monoclinic Ca$_{2}$ZrBr$_{6}$ [P2$_{1}$/m] by r2SCAN+rVV10 → crystallographic density D$_{x}$ 4.02 g/cm^3, decomposition energy (negative if stable) 56 meV per atom, cohesive energy per atom 4.13 eV per atom
rhombohedral KNaHg$_{2}$F$_{6}$ [R3] by r2SCAN+rVV10 → crystallographic density D$_{x}$ 6.00 g/cm^3, cohesive energy per atom 3.05 eV per atom
NaTaS2 [P63/mmc], temperature: 300 by DFT-r2SCAN → 4-phonon to total scattering rate ratio for heat-carrying modes (phonon BTE, r2SCAN, 300 K) 7 %, Λ at κ$_{cum}$/κ$_{L}$ = 0.5 (r2SCAN phonon BTE, 300 K) 67.7 nm
cubic HgF$_{2}$ [Fm$\bar{3}$m] by DFT-r2SCAN → formation energy per atom -1.60 eV per atom [expt.: formation enthalpy = -400 kJ/mol, or -1.38 eV/atom (298 K)]
AlBAs2 [R3m], at 20 GPa by DFT-PBEsol → a-axis lattice constant 3.417 Å, unit cell dimension c 18.18 Å, crystallographic density D$_{x}$ 5.084 g/cm^3, average nearest-neighbor distance 2.079 Å, shortest B–X distance (X in the first shell) 1.989 Å, longest B bond length in the first coordination shell 2.063 Å
monoclinic Cu$_{6}$SnMoS$_{8}$ [Pm], +1% biaxial strain in the (001) plane by PET-MAD-S 1.6 (machine-learned potential) → E$_{strain}$ 1.379 meV per atom, mean in-plane normal stress in the tension-positive convention 1.172 GPa
tetragonal ordered Sc$_{0.5}$Al$_{0.5}$N [P4/mmm], -1% uniaxial strain along [110] by DFT-PBE → average electron effective mass 0.23 mₑ
tetragonal Al$_{2}$ScInN$_{4}$ [P4mm] by MS2 → calculated band gap 0.92 eV
rhombohedral Li$_{2}$MgB$_{2}$ [R$\bar{3}$m] by r2SCAN with the coupling to phonons → γ (r2SCAN) 3.44 mJ/(mol K²)
hexagonal K$_{3}$AuHgC$_{16}$ [P$\bar{6}$m2] by DFT-r2SCAN → intermediate-to-maximum principal plasma frequency ratio 1, CIELAB a* − b* 1
hexagonal Lu$_{2}$InGaO$_{6}$ [P$\bar{6}$m2] by DFT-r2SCAN → directional harmonic mean hole mass ⟨1/m$_{h}$*⟩⁻¹ 1.150 mₑ
GdNbReB6 [Pmma] by DFT-r2SCAN → formation energy per atom -0.67 eV per atom